DFT results

PET-OMAD-S (machine-learned potential) predicts that SrAl2ZrO6 [No. 155] has a cell volume V (hexagonal axes, 30 atoms) of 305.3 Å³.
optB88-vdW gives NbMoS4 [No. 6] a unit-cell volume of 113.9 Å³ and a number of atoms in the cell of 6.
vdW-DF-cx predicts that B2 RuAl [No. 221] has a volume of the conventional unit cell (2 atoms) of 26.52 Å³ and a volume per atom of 13.26 Å³.
vdW-DF predicts that Mg2SeTe [No. 122] has a unit-cell volume of 508.9 Å³ and a number of formula units Z of 4.